* Li2PaI6 [P-31c]: r²SCAN+rVV10 volume 36.3 Å³/atom
* Eu2GeB2O8 [Pbcn]: r²SCAN Eu 5d orbital occupancy per atom 1.1, Eu 5d-band center vs. VBM (occupied states) -3.13 eV, Eu 4f orbital occupancy per atom 6.2, Eu 4f-band center vs. VBM (occupied states) -1.06 eV, Ge 4s orbital occupancy per atom 0.6, Ge 4s-band center vs. VBM (occupied states) -7.58 eV
* VMo14Cr [P4/mmm]: r²SCAN 400–700 nm absorption cross section per volume of a sphere in water in the small-particle limit 9.2 μm²/μm³, 700–1350 nm absorption cross section per volume of a sphere in water in the small-particle limit 4.1 μm²/μm³
* strontium sulfoapatite (Sr10(PO4)6S): r²SCAN (remark: without LO-TO splitting) top zone-centre optical mode 1106 cm-1
* In2S2Se, free-standing 2D crystal: GGA-PBEsol IP 6.53 eV
* Ca5GeBi2 [Pnma]: HSE calculated smallest valence-to-conduction band separation at the same k-point 0.59 eV, calculated Eg (with SOC) 0.40 eV, calculated lowest direct energy gap with spin–orbit effects 0.42 eV
* NiVTe2 [Pmna]: r²SCAN + SOC μ_orb of V (spins ∥ b) -0.022 μ_B
* MoNb4N5 [P-6m2]: HSE volume 10.5 Å³/atom
* KPtGe2 [Cmcm]: r²SCAN reflectivity at 450 nm 36 %, reflectivity at 550 nm 46 %, reflectivity at 633 nm 46 %, reflectivity at 650 nm 47 %
* C8H23Cl2N3V [Cc]: r²SCAN+rVV10 convex hull distance ΔE_hull 114 meV/atom, atomization energy per atom 4.04 eV per atom, volumetric mass density 1.33 g/cm^3
* Ti2Pd9Zn [P4/mmm]: r²SCAN ρλ along the worst axis 25.3 ×10⁻¹⁶ Ω m²
* Hf4CoZn3 [P4/mmm]: r²SCAN N(EF) 0.67 per eV per atom
* NaTlBr4 (121) [P2_12_12_1]: r²SCAN+rVV10 γ_surf 0.21 J/m²
* AuZn4 [I4/mmm]: PET-MAD-S 1.6 (machine-learned potential) lowest ω_opt(Γ) (< 0 if imaginary) 67.89 cm-1
* Ti3Au [Pm-3n], on the lattice of Zr3Au: GGA-PBEsol calculated Eg 0.00 eV; vs expt.: unstrained Ti3Au (A15, Pm-3n): band gap = 0 eV (a metal, no gap)
* TaSb3S8 [R-3m]: r²SCAN+rVV10 Sb quadrupolar coupling constant CQ (absolute value) 42.6 MHz, highest ν_NQR(Sb) 12.3 MHz
* Hg2CdS3 [Cmc2_1]: r²SCAN+rVV10 average Bader volume per Hg atom 25.1 Å^3, average Bader volume per Cd atom 20.5 Å^3, average Bader volume per S atom 27.2 Å^3
* Mg2CdZnSe4 [I-42m], at 300 K: r²SCAN+rVV10 lattice thermal conductivity along the a axis within a single 100 nm grain 3.8 W/(m·K), κL along b in a single 100 nm grain 3.8 W/(m·K), c-axis lattice thermal conductivity of a single 100 nm grain 2.9 W/(m·K)
* CuCo3(PO4)4 [Pm]: r²SCAN+U shifted to the HSE06 gap 589 nm refractive index along an indicatrix axis inclined at 23° to a 2.05, n(589 nm) at 5° from the b axis 2.37, refractive index n for 589 nm light polarised at 26° to the c axis 3.10
* C24H16Cl2CuN2O4 [P-1]: r²SCAN+rVV10 elastic modulus c11 27.6 GPa, elastic modulus c12 31.9 GPa, elastic modulus c13 14.0 GPa, elastic modulus c22 50.3 GPa, elastic modulus c23 6.9 GPa, elastic modulus c33 34.5 GPa
* CuAl [P213]: r²SCAN interband contribution to ε2 at 3 eV 13, interband contribution to ε2 at 5 eV 5.2
* CsDyMo2O8 [P2/c]: r²SCAN average Cs Bader charge 0.92 e, average Dy Bader charge 2.29 e, average Mo Bader charge 2.74 e, average O Bader charge -1.09 e
* Sc4PtSi4 [C2/m]: r²SCAN B0 119 GPa
* FrTl5Cl6 [C2/m]: r²SCAN+rVV10 volume 33.8 Å³/atom